Simulation summary

PBEsol predicts that Fe2 Ni1 Ti3 (P4/mmm, tetragonal) has a cell volume V of 75.84 Å³, a number of formula units Z of 1 and a volume per atom of 12.64 Å³.
LDA predicts that TiSn2Te6 (P-31m) (remark: doubtful: it relaxed to a cell whose proportions differ from the given one's by over 8%) has a cell volume V of 262.0 Å³, a number of formula units Z of 1 and a volume per atom of 29.11 Å³.
r²SCAN gives hcp Mg (P6_3/mmc, hexagonal) a cell volume V (2 atoms) of 45.16 Å³ and a volume per atom of 22.58 Å³.
rigid-ion Morse (force field) gives Ge3 O8 Si1 (Pmm2, orthorhombic) a cell volume V of 219.5 Å³ and a number of formula units Z of 2.
HSEsol gives Br8 Rb2 Sn4 Te1 (I4/m, tetragonal) a cell volume V of 1088 Å³ and a number of atoms in the cell of 30.
OFR2 predicts that Hg1 Mg1 Se2 (I-42d, tetragonal) has a cell volume V of 436.9 Å³ and a number of formula units Z of 4.
r²SCAN predicts that PdHfTi2S6 (Cm) has a cell volume V (Z = 2) of 396.8 Å³ and a volume per atom of 19.84 Å³.
r²SCAN predicts that Be3 S26 Zn24 (Cm, monoclinic) has a cell volume V (Z = 2) of 2052 Å³.
HSE06 predicts that Au1 Li2 Sb1 (F-43m, cubic) has a cell volume V of 280.2 Å³ and a number of atoms in the cell of 16.
r²SCAN gives Ge1 O8 Sn3 (Pmmm, orthorhombic) a cell volume V of 137.0 Å³, a number of formula units Z of 1 and a volume per atom of 11.42 Å³.
SOGGA gives F6 Tl1 U1 (R-3, rhombohedral) a cell volume V (hexagonal axes, 24 atoms) of 414.1 Å³.
r²SCAN gives Fe9Si (P4/mmm) a cell volume V of 116.1 Å³ and a number of formula units Z of 1.